Calculated properties

r2SCAN run on K2AgIn3F12 (space group R-3m, rhombohedral) finished: electron band mass = 0.61 m0
r²SCAN+D3(BJ) run on C8H7ClO2Ru (space group P-1, triclinic) (remark: doubtful) finished: electron band mass = 3.24 m0
GLLB-SC run on LiAgB2S4 (space group I-4, tetragonal) finished: electron band mass = 0.46 m0
r2SCAN run on Sc2OSe2 (space group C2/m) finished: electron band mass = 1.30 m0
r2SCAN run on CuFeS2 (space group I-42d, tetragonal) finished: electron band mass = 1.60 m0
r2SCAN run on BaMnH9 (space group P6_3/mmc, hexagonal) finished: electron band mass = 1.40 m0
r²SCAN+rVV10 run on Rb2SrCdP2 (space group Pmc2_1, orthorhombic) finished: electron band mass = 0.21 m0
r²SCAN+rVV10 run on Cs3KTl2H6 (space group P-3m1, trigonal) finished: electron band mass = 0.40 m0
r²SCAN+rVV10 run on C6H4N6O8Pb3 (space group C2/c) finished: electron band mass = 1.40 m0
r²SCAN+rVV10 run on cubic antiperovskite Ba3AsN finished: electron band mass = 0.34 m0
r2SCAN run on AgPuO3 (space group Pnma) finished: electron band mass = 3.90 m0
r²SCAN+rVV10 run on Fr2TeCl4 (space group I4/mmm, tetragonal) finished: electron band mass = 1.10 m0
rev-vdW-DF2 run on WTe2 (space group P-6m2) finished: electron band mass = 0.46 m0
PBEsol run on ZnSnSe3 (space group R-3, rhombohedral) (remark: doubtful: the gap is so narrow that the bands may be inverted) finished: electron band mass = 0.06 m0
r²SCAN+rVV10 run on LaBr3 (space group Cmcm, orthorhombic) finished: electron band mass = 1.70 m0
r2SCAN run on Cs2Pb3 (space group C2/c, monoclinic) finished: electron band mass = 0.63 m0
r²SCAN+rVV10 run on Rb2Li2ThS4 (space group C2/m, monoclinic) finished: electron band mass = 0.99 m0
r²SCAN+rVV10 run on C22H18O8Zn (space group C2, monoclinic) finished: electron band mass = 4.10 m0
HSE06 run on Hf2Ni2AlAs (space group I-42d, tetragonal), under uniaxial strain of +1% in the [001] direction (remark: doubtful: the result may have an error that comes from the set-up or the analysis) finished: electron band mass = 0.44 m0
r²SCAN+U+rVV10 run on Cs4Mn3InCl12 (space group Im-3m, cubic) finished: electron band mass = 2.90 m0
r2SCAN run on KZn4As3 (space group R-3m, rhombohedral) finished: electron band mass = 0.13 m0
r2SCAN run on GeC (space group R3m, rhombohedral), in the SiC lattice finished: electron band mass = 0.39 m0
r²SCAN+rVV10 run on C10H2Cl4F3NO2 (space group P-1, triclinic) finished: electron band mass = 20.00 m0
LDA run on InCl (space group Fm-3m, cubic) finished: electron band mass = 0.20 m0
LDA run on Au3NbSe4 (space group P-43m, cubic) finished: electron band mass = 0.19 m0
r2SCAN run on CaZrS3 (space group Pnma) finished: electron band mass = 1.60 m0
r2SCAN run on NaLiB2C2 (space group P-6m2, hexagonal), 2/2 superlattice finished: electron band mass = 0.30 m0
r²SCAN+rVV10 run on RbAuBr2Cl (space group I4/mmm, tetragonal) finished: electron band mass = 0.14 m0
r2SCAN run on KTlZnF4 (space group I4mm, tetragonal) finished: electron band mass = 0.67 m0
r²SCAN+rVV10 run on BaAl2Te4 (space group I422, tetragonal) finished: electron band mass = 0.33 m0
r²SCAN+rVV10 run on Cs3NdAc2Te6 (space group C2/m, monoclinic) finished: electron band mass = 0.50 m0
r2SCAN run on ZnGa2Se2S2 (space group P1, triclinic) finished: electron band mass = 0.22 m0